When Y3Rh2AgIn3 (space group P-62m) is calculated with DFT (r2SCAN), the shortest Ag–In bond length is 2.81 Å, the shortest Rh–In bond length is 2.84 Å and the shortest Y–Rh bond length is 3.01 Å. When TiNi4Pt3 (space group I4/mmm, tetragonal) is calculated with DFT (r2SCAN), the shortest Ni–Pt bond length is 2.59 Å and the shortest Ti–Ni bond length is 2.59 Å. We ran r²SCAN+rVV10 on InSbTe3 (space group Pnma) and found that its shortest In–Te bond length is 2.73 Å and its shortest Sb–Te bond length is 2.79 Å. We ran DFT (r2SCAN) on SmCu2O4 (space group C2/c) and found that its shortest Cu–O bond length is 1.84 Å and its shortest Sm–O bond length is 2.41 Å.